Simulation summary

formula & space group & functional & result & lab value \\
\hline
BaHf(BO3)2 & R-3 & r²SCAN & D$_{calc}$ 5.53 g/cm³; formation energy ΔE$_{cp}$ relative to the most competing phases -38 meV/atom; cohesive energy (E$_{coh}$) 6.99 eV per atom & - \\
lithium iodide (LiI) & Fm$\bar{3}$m & r²SCAN & unit-cell edge length a 5.996 Å; D$_{calc}$ 4.124 g/cm³; mean nearest-neighbour distance 2.998 Å; avg. distance from Li to its 6 NNs 2.998 Å & a = 6.01 Å (rock salt), density 4.1 g/cm³ \\